Zr2ON2 [P1], N vacancy, site 1a at 0.49 0.8 0.52 / DD-RSH-CAM (remark: further charges may be stable) / ε(3+/2+) − E$_{v}$ 1.75 eV / E$_{c}$ − ε(3+/2+) 1.19 eV / ε(2+/+) − E$_{v}$ 2.19 eV / E$_{c}$ − ε(2+/+) 0.75 eV
La$_{2}$NTe [P4/nmm], (100) surface, 9.4 Å thick / WC / N(E) within ~0.2 eV of E$_{F}$ 0.540 states/eV per atom
Mn$_{3}$Sn$_{2}$, film, in (10$\bar{1}$1) orientation,, roughly 9 angstroms thick / r2SCAN (remark: not the ground state; doubtful: the result may owe much to the strain of another method's geometry) / E$_{vac}$ − E$_{F}$ 4.52 eV
Fe$_{9}$Al$_{2}$Ga [C2/m], ordered C2/m structure / r2SCAN (remark: doubtful: it includes the strain energy of another functional's geometry) / energy per atom referenced to the Immm atomic arrangement 0.161 meV atom⁻¹
Sc$_{2}$Mg$_{3}$Fe$_{2}$ [Cmmm] / r2SCAN / AFM ordering temperature (T$_{N}$) 1020 K / mean-field transition temperature T$_{MF}$ 1690 K / paramagnetic Curie–Weiss temperature 1620 K / width of the magnon spectrum 927 meV
scheelite LiLuF$_{4}$ / r2SCAN / electron effective mass in the ab plane 0.56 m_e / effective mass of electrons along the crystallographic c axis 0.59 m_e
NiSeS [P2$_{1}$3] / r2SCAN / elastic constant C$_{11}$ 168 GPa / elastic constant C$_{12}$ 42.3 GPa / elastic constant C$_{44}$ 60.8 GPa
Ag$_{3}$PtF$_{8}$ [C222] / r2SCAN / net spin moment 0.08 μB per atom
CaCu$_{4}$P$_{2}$ [P4$_{2}$/mnm], negative charge carriers (e⁻) / r2SCAN + spin-orbit coupling (remark: The undoped crystal's own electrons and holes change the coefficient by 10 μV/K or more up to 10²¹ per cm³ at 300 K, up to 10²¹ at 600 K and up to 10²¹ at 900 K, and the second set's often at heavier doping and lower temperature too. Those values hang on the overlap, and on giving electrons and holes the same relaxation time. r2SCAN can close a real gap) / Seebeck coefficient at 600 K and a carrier concentration of 1e+18 cm⁻³ -9 μV/K / Seebeck coefficient at 600 K and a carrier concentration of 1e+19 cm⁻³ -9 μV/K / Seebeck coefficient at 600 K and a carrier concentration of 1e+20 cm⁻³ -10 μV/K / Seebeck coefficient at 600 K and a carrier concentration of 1e+21 cm⁻³ -11 μV/K
FeCo4Ni [P6/mmm], on the lattice of FeCo4Pt / PBEsol (remark: doubtful) / magnetocrystalline anisotropy per atom (positive favours an easy axis over an easy plane) -0.099 meV atom⁻¹ / K$_{u}$ -1.382 MJ/m³
V$_{2}$O$_{5}$·3H$_{2}$O [P1] / r2SCAN+rVV10 / density ρ 2.48 g/cm^3 / energy relative to the most stable decomposition products 27 meV atom⁻¹ / atomisation energy per atom 4.58 eV per atom [lab value: V2O5(H2O)3 (navajoite): density = 2.56 g/cm³]
KBBr$_{4}$ [Pmn2$_{1}$] / r2SCAN+rVV10 shifted to the HSE06 gap / long-wavelength refractive index 1.74 / high-frequency relative permittivity 3.03 / optical constant n at 589 nm 1.77 / birefringence in the long-wavelength limit 0.018 / double refraction for 589 nm light 0.019 / reciprocal dispersive power 40